Simulation summary

Task: estimate the r2SCAN result for Ag$_4$Au$_5$ [I4/mmm] (remark: metallic, and in good metals electrons carry most of the heat).
Answer: B/G ratio 5.13, longitudinal sound velocity 3.31 km/s, v$_t$ 1.30 km/s, mean sound velocity v$_m$ 1.47 km/s, Debye temperature T$_D$ 170 K and glass limit of κ$_{lat}$ 0.49 W m⁻¹ K⁻¹

Q: What does r²SCAN shifted to the HSE06 gap give for BaCu$_2$S$_2$ [I4$_1$/amd]?
A: The long-wavelength refractive index is 2.25, the ε$_{inf}$ is 5.05, the refractive index at a wavelength of 589 nm is 2.39, the Δn (long-wavelength limit) is 0.009, the double refraction for 589 nm light is 0.006 and the direct absorption onset at α = 1 μm⁻¹ is 2.74 eV.

Q: What does HSE06 with spin-orbit coupling where it matters, at 300 K give for Tl$_2$CdGeTe$_4$ [I-42m]?
A: The m*$_{DOS}$,e (HSE06) is 0.78 m0.

Task: estimate the r2SCAN result for beta-Na$_2$PO$_3$F.
Answer: mean atomic volume 13 Å³ per atom

Task: estimate the r2SCAN result for LaOBr [P4/nmm].
Answer: lanthanum phonon band centre 132 cm-1, oxygen phonon band centre 368 cm-1 and bromine phonon band centre 100 cm-1

Q: What does r2SCAN give for Ba$_8$SrMg$_2$ [C2/m]?
A: The DOS(E$_F$) is 1.03 per eV per atom.

Task: estimate the HSE06 result for InVBr$_3$ [Pnma].
Answer: calculated smallest direct band-gap energy E$_g$,dir 2.44 eV

Task: estimate the PBEsol result for B6N5As [Pmm2].
Answer: lowest zone-centre optic mode frequency (negative when imaginary) 211.3 cm-1

Q: What does r²SCAN+U give for FeZrTaO$_6$ [P4$_2$nm]?
A: The B/G ratio is 2.16, the longitudinal sound velocity is 7.24 km/s, the v$_t$ is 3.88 km/s, the mean sound velocity v$_m$ is 4.33 km/s, the Debye temperature T$_D$ is 568 K and the glass limit of κ$_{lat}$ is 1.6 W m⁻¹ K⁻¹.

Task: estimate the HSE12s result for SrCa$_2$Ga [P4/mmm].
Answer: C$_{33}$ 32.65 GPa, C$_{44}$ 16.24 GPa, Poisson's ratio (Hill) 0.212, polycrystalline longitudinal sound velocity 3.887 km/s, shear sound speed (polycrystalline) 2.349 km/s and Debye temperature from elastic constants 231.7 K

Q: What does r²SCAN+rVV10 with HSE06 band edges give for a missing Se atom in CaGa$_2$Se$_4$ [I422] (in the growth that favours it most) (remark: further charges may be stable)?
A: The defect formation energy E^f for a mid-gap Fermi level is 1.92 eV.

Q: What does r²SCAN+rVV10 shifted to the HSE06 gap give for RbTmSeS [R3m]?
A: The long-wavelength refractive index is 2.20, the ε$_{inf}$ is 4.86, the refractive index at a wavelength of 589 nm is 2.32, the Δn (long-wavelength limit) is 0.086, the double refraction for 589 nm light is 0.115 and the Abbe's number is 14.

Q: What does r2SCAN give for K$_2$Ga$_2$As$_2$O$_7$ [P-3m1]?
A: The band gap E$_g$ neglecting spin-orbit coupling (r2SCAN) is 4.62 eV.

Task: estimate the HSE06+D3 result for Be4PoTe3 [Pmn21].
Answer: calculated band gap E$_g$ 2.5 eV

Task: estimate the r2SCAN result for Ni$_2$B [Fddd].
Answer: 11 component of the elastic stiffness tensor in Voigt notation 442 GPa, 12 component of the elastic stiffness tensor in Voigt notation 204 GPa, 13 component of the elastic stiffness tensor in Voigt notation 201 GPa, 22 component of the elastic stiffness tensor in Voigt notation 377 GPa, 23 component of the elastic stiffness tensor in Voigt notation 207 GPa and 33 component of the elastic stiffness tensor in Voigt notation 469 GPa

Task: estimate the r2SCAN result for NbMnCoRu [F-43m].
Answer: CIELAB lightness L* 79, colour parameter a* 1, b* coordinate in CIELAB colour space -5 and colour coordinate C* (CIELAB) 5

Q: What does r²SCAN+rVV10 give for NiCoSe$_4$ [C2/m]?
A: The width of the energy range where the principal components of Re ε differ in sign is 0.00 eV and the mean ε2 over 800–2500 nm (interband only, no Drude term) is 28.

Task: estimate the r2SCAN result for Nb$_2$CoAs [P2$_1$/m].
Answer: 46 component of the elastic stiffness tensor in Voigt notation 18.2 GPa

Q: What does r2SCAN give for the (0001) surface of Rb4Au7Sn2 [R-3m] (ending in Rb over Sn)?
A: The specific surface energy is 0.3 J/m2.

Q: What does r2SCAN give for the (100) face of Sr$_3$Sn$_2$O$_7$ [Cmcm] (outermost layer O, subsurface Sr, from the bulk band edges)?
A: The surface ionisation energy is 4.7 eV.

Task: estimate the r2SCAN result for Ca$_2$AlRhO$_5$ [Cmc2$_1$].
Answer: Frohlich constant for electrons 2.64, electron polaron stabilization energy 177 meV, polaron-renormalized electron effective mass 2.8 m0, hole Fröhlich coupling constant 3.37, polaronic binding energy of a hole 222 meV and polaron mass for holes 5.4 m0

Task: estimate the PBEsol result for the (010) surface of Fe2CoPt3 [Cmmm] (11.4 Å film).
Answer: work function Φ 5.1 eV

Task: estimate the r²SCAN+rVV10 result for Cs$_3$Sc$_2$ThTe$_6$ [C2/m].
Answer: mean atomic volume 37 Å³ per atom

Task: estimate the LDA result for K$_2$PbSnO$_4$ [P-6m2].
Answer: calculated min. direct gap 1.093 eV

Task: estimate the r2SCAN result for Hf$_{0.84}$La$_{0.16}$O$_{0.79}$N$_{0.76}$ glass (remark: a learned potential made the glass).
Answer: static relative permittivity ε$_r$ 25.042

Task: estimate the r²SCAN with HSE06 band edges result for a missing Zr atom in Zr$_3$O$_3$N$_2$ [Cm] (site 2a at 0 0 0, in the growth that favours it most).
Answer: defect formation energy E^f for a mid-gap Fermi level 6.78 eV

Task: estimate the DD-r²SCANH+SOC result for BiSF [P3m1].
Answer: calculated band gap E$_g$ 1.8 eV

Task: estimate the HSE06 result for the (101) face of Zr$_5$AlPb$_2$ [I4/mcm] (4.9 Å film).
Answer: work function Φ 3.7 eV

Task: estimate the r2SCAN result for Hf2MoGa [P4/mmm].
Answer: closest Hf–Ga contact distance 2.87 Å and closest Hf–Mo contact distance 2.87 Å

Task: estimate the r2SCAN result for the dilute limit of Al doping in Ti$_4$ON$_3$ [Pm-3m] (remark: it replaces Ti; with a chemical potential of -1.0 eV for the replaced atom).
Answer: E$_{sol}$ relative to the pure solute element 0.29 eV

Q: What does r²SCAN+rVV10 give for Na$_2$PdIBr$_6$ [P1]?
A: The hole effective mass at 20 degrees from the direction perpendicular to the ab plane is 1.9 m0, the m$_h$ at 20° to [100] is 2.2 m0 and the effective mass of holes at 25° to the b-axis is 2.7 m0.

Task: estimate the r2SCAN result for Hg$_2$SiTe$_4$ [P1].
Answer: hole effective mass (harmonic mean over directions) 0.584 m0